Lu5Si3 in contact with silicon(001), with segregated La / DFT-r2SCAN / interface energy 0.65 J/m²
CaAg on GaN(0001) / DFT-r2SCAN / interface energy 1.09 J/m²
TiAl2 in contact with CdZnTe2(001) / DFT-r2SCAN / interface energy 1.00 J/m²
NiGa in contact with In2AsP(110) / DFT-r2SCAN / interface energy 0.920 J/m²
VPt in contact with SiGe(110) / DFT-r2SCAN / interface energy 0.45 J/m²
purple plague in contact with silicon(110) / DFT-r2SCAN / interface energy 1.18 J/m²
Hf2Ga on 4H-SiC(0001) / DFT-r2SCAN / interface energy 0.97 J/m²
tantalum digermanide in contact with InGaAs2(001) / DFT-r2SCAN / interface energy 1.10 J/m²
vanadium monoboride in contact with O-terminated diamond(110) / DFT-r2SCAN / interface energy -1.44 J/m²
niobium-germanium in contact with zinc sulfide (110) / DFT-r2SCAN / interface energy 0.66 J/m²
Sc3CoC4 in contact with cadmium sulfide (0001) / DFT-r2SCAN / interface energy -1.78 J/m²
nickel germanide in contact with gallium phosphide (110) / DFT-r2SCAN / interface energy 1.17 J/m²